## trigonal Co5 Cu3 Ni6 Ru1 (No. 157)
PET-OMat-S (machine-learned potential) results
average volume per atom: 11 Å^3/atom

## LaAuZnGa2 (I-4m2), on the lattice of LaCuZnGa2
r²SCAN results
remark: without LO-TO splitting
ω_max(Γ): 250 cm^-1

## BaAu2F8 (I-4), holes
HSE06 with spin–orbit coupling results
remark: The holes are so heavy that they may hop rather than move in bands, which the calculation assumes
maximum S²σ/τ at 300 K: 1.7 ×10¹⁰ W/(m K² s)
maximum S²σ/τ at 600 K: 1.4 ×10¹⁰ W/(m K² s)
maximum S²σ/τ at 900 K: 1.2 ×10¹⁰ W/(m K² s)

## AgScSe2(10-10) on CuInS2(101)
r²SCAN+rVV10 with HSE06 band edges results
valence band lineup (AgScSe2 measured from CuInS2): -0.129 eV
conduction band lineup (AgScSe2 measured from CuInS2): 0.0336 eV

## monoclinic B2 F10 Li3 Na1 (No. 12)
PET-OMat-S (machine-learned potential) results
average volume per atom: 11 Å^3/atom

## orthorhombic Cu3 In2 Pt3 (No. 47)
r²SCAN results
number of 5d electrons per platinum atom in filled states: 9.1
occupied Pt 5d band centre relative to E_F: -3.44 eV
number of 3d electrons per copper atom in filled states: 9.7
occupied Cu 3d band centre relative to E_F: -2.94 eV
number of 5s electrons per indium atom in filled states: 1.2
occupied In 5s band centre relative to E_F: -6.65 eV

## tetragonal B2 Ga1 Ni5 Zn2 (No. 127)
r²SCAN results
average QTAIM charge of Ni: -0.15 e
average QTAIM charge of Zn: 0.54 e
average QTAIM charge of Ga: 0.19 e
average QTAIM charge of B: -0.26 e

## orthorhombic Ga2 S4 Sr1 (No. 66), electrons
HSE06 with spin–orbit coupling results
S at carrier concentration 1e+18 cm⁻³ and T = 600 K: -525 μV K⁻¹
S at carrier concentration 1e+19 cm⁻³ and T = 600 K: -332 μV K⁻¹
S at carrier concentration 1e+20 cm⁻³ and T = 600 K: -172 μV K⁻¹
S at carrier concentration 1e+21 cm⁻³ and T = 600 K: -54 μV K⁻¹

## HfTa2N4 (Cmcm), neutral N vacancy
r²SCAN results
change in total cell magnetization due to one vacancy: 0.00 μB

## triclinic Ba10 Bi7 O30 Sb3 (No. 2)
r²SCAN results
average volume per atom: 16 Å^3/atom

## Heusler Ni2ZrIn
r²SCAN results
phonon energy at which the cumulative resistivity at 77 K reaches 50% of its total: 9.9 meV

## chalcopyrite BeSnAs2 (I-42d), (001) surface, ending in half a plane of As over BeSn
r²SCAN results
displacement of surface arsenic atoms away from the middle of the slab: 0.02 Å

## tetragonal ordered Hf0.5Ti0.5Bi2 (No. 97)
r²SCAN+rVV10 results
distance between the nearest hafnium and titanium atoms: 3.01 Å
distance between the nearest titanium and bismuth atoms: 3.06 Å

## triclinic Ba4 N4 Zr1 (No. 2), electrons
r²SCAN with spin–orbit coupling results
S at carrier concentration 1e+18 cm⁻³ and T = 300 K: -507 μV K⁻¹
S at carrier concentration 1e+19 cm⁻³ and T = 300 K: -311 μV K⁻¹
S at carrier concentration 1e+20 cm⁻³ and T = 300 K: -132 μV K⁻¹
S at carrier concentration 1e+21 cm⁻³ and T = 300 K: -32 μV K⁻¹

## Cu3Au-type ZrIr3
r²SCAN results
phonon energy at which the cumulative resistivity at 77 K reaches 50% of its total: 17 meV

## orthorhombic Ba1 Ga4 O7 (No. 31)
r²SCAN results
computed E_g (nonpolar reference): 3.28 eV